Simulation summary

Compound, Space group, Functional, Result
monoclinic Y4SnAsTe2, P2/m, r2SCAN+rVV10, energy above hull (E_hull) 16 meV atom⁻¹; energy of cohesion 5.14 eV per atom; density of states at the Fermi level 0.26 per eV per atom; unrenormalized Sommerfeld coefficient γ0 4.88 mJ/(mol K²); ρ 5.91 g/cm³; formation energy with SOC -1.524 eV per atom
tetragonal CaLa2Mg5, I4/mmm, r²SCAN, energy above hull (E_hull) 63 meV atom⁻¹; energy of cohesion 2.39 eV per atom; density of states at the Fermi level 0.77 per eV per atom; unrenormalized Sommerfeld coefficient γ0 14.48 mJ/(mol K²); ρ 3.16 g/cm³